DFT results

- Al4C2SeS (I-4), substitutional antimony on the selenium site: the study of a defect (r2SCAN, along one configuration coordinate) full width at half height of the defect luminescence band at room temperature 0.33 eV, defect electron-phonon coupling strength (Huang-Rhys S) 4.7